HfTi2B6 [R-3m, No. 166], spin-orbit: if heavy / the Boltzmann equation for a metal (on r2SCAN's electron-phonon coupling, with PBEsol's spin-orbit correction) / ρph(300 K) from r2SCAN with any SOC correction 6.88 uOhm cm / minimum over directions of the phonon-limited resistivity ρ at 300 K (r2SCAN, with SOC correction if any) 6.42 uOhm cm / r2SCAN electrical resistivity anisotropy ratio (max/min, including any SOC correction) 1.25 / electron λ_mfp (300 K, r2SCAN, any SOC correction applied) 36.9 nm / electron transport relaxation time τtr at 300 K (Drude model, r2SCAN, incl. any SOC correction) 48.1 fs / r2SCAN resistivity of a square wire of width 8 nm at 300 K, including any spin-orbit correction 30.2 uOhm cm
CuAgAu [P21/m] / DFT (r2SCAN) / ε1 at 633 nm -12 / imaginary permittivity ε″ at 633 nm 7.2
delta-tantalum nitride / PET-MAD (a learned potential that was trained on r2SCAN), at its own relaxed structure and not DFT's / E_f -0.95 eV atom⁻¹; vs expt.: TaN (phase not stated): formation enthalpy = -243.3 kJ/mol (298 K)
GaAlS3 [P-3m1, No. 164], nonmagnetic calculation / r2SCAN+rVV10 / atomic volume 19.9 Å³/atom
beryllium sulfide [P42/mnm, No. 136] / DFT-PBEsol / calculated minimum direct energy gap 3.737 eV
film of LaCd(110) on LiZnN(110) / r2SCAN+rVV10 / shortest nearest-neighbour distance across the interface 2.27 Å / interface dipole (ID) 0.562 eV
Ta3W6Ti2Nb [Immm] / DFT-PBEsol / softest optical mode frequency at q = 0 (negative if unstable) 112.4 1/cm
Cs2CaCdI6, (10-10)-oriented film, thickness ≈ 7 Å, Cl substituted for the outermost I / hybrid DFT (HSE06) / electron affinity χ 2.05 eV
AuSn4Sb2 [C2/m, No. 12] / r2SCAN+rVV10 / unscreened Drude plasma energy 5.01 eV / minimum unscreened plasma energy over polarizations 3.34 eV / energy of the lowest plasmon mode 13.98 eV / plasmonic figure of merit −ε′/ε″ at 633 nm 0.28 / solar-weighted absorptance of an optically thick sample 34 % / light transmittance τv of a 10 nm layer 19 %
Cu9Ag [Cmmm, No. 65] / DFT (r2SCAN) / unscreened Drude plasma energy 8.78 eV / minimum unscreened plasma energy over polarizations 8.60 eV / plasmonic figure of merit −ε′/ε″ at 633 nm 1.3 / solar-weighted absorptance of an optically thick sample 19 % / light transmittance τv of a 10 nm layer 40 % / spectral width of the hyperbolic regime 0.00 eV
ZnGa3ON3 [P1, No. 1] / r2SCAN+rVV10 / magnetic moment per atom 0.00 μB/atom
V2IrGa [Immm, No. 71] / DFT (r2SCAN) / average interband ε₂ between 800 and 2500 nm 37
Fe2RhPt4Cu [P4mm, No. 99] / r2SCAN + spin-orbit coupling / Cu orbital moment for magnetization along the c axis -0.005 Bohr magnetons
Sr2PdAu3Ge4 [P-4m2] / DFT (r2SCAN) / atomic volume 21.1 Å³/atom
Sn3S4Se2 [Cm, No. 8] / HSE06+D3(BJ) / E_f -0.56 eV atom⁻¹
P-3m1 Sb2Te(0001) on P-3m1 SrMg2As2(0001) / r2SCAN+rVV10 with HSE06 band edges (remark: this method failed a lab check: a barrier's change between two metals on one substrate) / n-type SBH 1.70 eV / p-type SBH 0.154 eV
Ba3Se2S [P-3m1, No. 164], electron carriers / HSE06 + spin-orbit coupling / Seebeck coefficient (1e+18 cm⁻³ doping, 300 K) -496 μV/K / Seebeck coefficient (1e+19 cm⁻³ doping, 300 K) -300 μV/K / Seebeck coefficient (1e+20 cm⁻³ doping, 300 K) -125 μV/K / Seebeck coefficient (1e+21 cm⁻³ doping, 300 K) -33 μV/K
Pt2Pd3Cu(110) surface [P4/mmm, No. 123], 5.8 Å thick / vdW-DF3-opt2 (remark: doubtful: it includes the strain energy of another functional's geometry) / surface energy γ 2.04 J/m^2
Y2MgPtO6 [P21/c, No. 14] / DFT (r2SCAN) / C11 265 GPa / C12 151 GPa / C13 111 GPa / C22 309 GPa / C23 132 GPa / C33 268 GPa
Bi2CrS4 [C2/m] / DFT (r2SCAN) / bulk resistivity times mean free path along the axis where the product is largest 707 ×10⁻¹⁶ Ω m² / current spin polarization 100 %
4H-silicon carbide, P_C–Mg_Si pair / hybrid DFT (HSE06) (remark: shallow levels aren't counted) / max. stable charge state 2 e / lowest stable q -1 e
SrGa2Ge2O8 [P21/c, No. 14], V_Ge defect, 4e site (0.44, 0.7, 0.06) / r2SCAN with HSE06 band edges (remark: further charges may be stable) / emission bandwidth at 300 K for hole capture by a center of charge -2 0.61 eV
Ba5Sr2Ca2 [P-3m1, No. 164] / DFT (r2SCAN) / atomization energy per atom 1.99 eV atom⁻¹ / crystallographic density Dx 3.05 g/cm³
Pr3Si2O7Cl3 [P21, No. 4] / DFT (r2SCAN) / average frequency weighted by the Pr partial VDOS 128 1/cm / average frequency weighted by the Si partial VDOS 593 1/cm / average frequency weighted by the O partial VDOS 481 1/cm / average frequency weighted by the Cl partial VDOS 172 1/cm